{"formula": "tetragonal Ca2FeAlPO3", "sg": "P4/nmm, No. 129", "xc": "r2SCAN meta-GGA", "2p orbital population per O atom (occupied states)": 5.3, "O 2p-band center vs. EF (occupied states) [eV]": -4.58}
{"formula": "PrNiGa", "sg": "Pnma", "xc": "r2SCAN meta-GGA", "4p orbital population per Ga atom (occupied states)": 2.2, "Ga 4p-band center vs. EF (occupied states) [eV]": -2.25}
{"formula": "CsP3", "sg": "I4/mcm", "xc": "M06-SX", "theoretical VBM–CBM gap [eV]": 2.15}
{"formula": "monoclinic ZrPO4", "sg": "Cm, No. 8", "case": "calculated at 300 K", "xc": "r2SCAN meta-GGA", "median group velocity vg of the heat carriers in the most thermally resistive direction [km/s]": 2.1, "median phonon lifetime (heat-carrying modes, minimum-κ direction) [ps]": 12}
{"formula": "orthorhombic Fe3CoNi12", "sg": "Amm2, No. 38", "xc": "HISS", "largest local spin magnetic moment μ_spin [μB]": 3.541}
{"formula": "rhombohedral Be2(BO3)Cl", "sg": "R-3c, No. 167", "xc": "r2SCAN meta-GGA", "nearest-neighbour bond length d(B–O) [Å]": 1.37, "nearest-neighbour bond length d(Be–O) [Å]": 1.60, "nearest-neighbour bond length d(Be–Cl) [Å]": 2.13}
{"formula": "tetragonal RbPt4Ge4", "sg": "I4/m, No. 87", "case": "(100) surface plane", "xc": "RPBE", "DFT-RPBE adsorption energy E_ads of C [eV]": 3.437, "CH3 adsorption energy (RPBE) [eV]": 0.51, "E_ads(C) − E_ads(CH3) (RPBE) [eV]": 2.93}
{"formula": "P3121 Te(10-10)/Pbcn Rh2O3(010) interface", "xc": "r²SCAN+rVV10 with HSE06 band edges", "valence band lineup (Te measured from Rh2O3) [eV]": 1.05, "conduction band lineup (Te measured from Rh2O3) [eV]": -1.10}
{"formula": "rhombohedral BiAsTeSe2", "sg": "R3m, No. 160", "xc": "r²SCAN+rVV10", "bulk modulus K [GPa]": 35}
{"formula": "gibbsite Al(OH)3", "sg": "P21/c, No. 14", "xc": "r²SCAN + SOC", "VB spin splitting [meV]": 0.00, "coefficient α of the SOC-induced valence-band spin splitting [eV Å]": 0.00, "conduction band spin-splitting energy [meV]": 0.00, "conduction-band spin-splitting coefficient α [eV Å]": 0.00}
{"formula": "orthorhombic SrZr4N6", "sg": "Cmcm, No. 63", "case": "calculated at 600 K", "xc": "r2SCAN meta-GGA", "a-axis phonon thermal conductivity κph [W m-1 K-1]": 8.3, "κ_lat (b axis) [W m-1 K-1]": 4.5, "κph ∥ c [W m-1 K-1]": 3.6}
{"formula": "Ti4NiAg", "sg": "P4/mmm", "xc": "r2SCAN meta-GGA", "average QTAIM charge of Ti [e]": 0.61, "average QTAIM charge of Ni [e]": -1.44, "average QTAIM charge of Ag [e]": -1.01}
{"formula": "monoclinic BaTi2O5", "sg": "C2, No. 5", "xc": "r²SCAN shifted to the HSE06 gap", "photon energy at which the direct absorption coefficient reaches 1 μm⁻¹ [eV]": 4.44, "theoretical absorption threshold measured from the band-gap energy [eV]": 0.76, "photon energy at which the direct absorption coefficient reaches 10 μm⁻¹ [eV]": 4.82, "direct absorption coefficient at 589 nm [per μm]": 0.00, "theoretical maximum power conversion efficiency of a 0.5 μm thick solar cell from direct absorption [%]": 0.0}
{"formula": "MnPdTeO6", "sg": "P-31c", "xc": "r²SCAN+U", "max. phonon frequency [1/cm]": 673, "mean phonon frequency [1/cm]": 390, "Debye temp. (from avg. phonon frequency) [K]": 748, "largest gap in the phonon spectrum [1/cm]": 119, "vibrational energy at 0 K [meV per atom]": 72.5, "mass-specific isochoric heat capacity at 298 K [J/g·K]": 0.427}
{"formula": "tetragonal BaZnGa2Al", "sg": "I-4m2, No. 119", "xc": "SevenNet-0 (machine-learned potential)", "lowest ω_opt(Γ) (< 0 if imaginary) [1/cm]": 41.11}
{"formula": "C24H24N2O12", "sg": "P-1", "xc": "r²SCAN+rVV10", "nearest-neighbour bond length d(H–O) [Å]": 0.98, "nearest-neighbour bond length d(C–H) [Å]": 1.08, "nearest-neighbour bond length d(H–N) [Å]": 1.08, "nearest-neighbour bond length d(C–O) [Å]": 1.26, "minimum C–C interatomic distance [Å]": 1.37}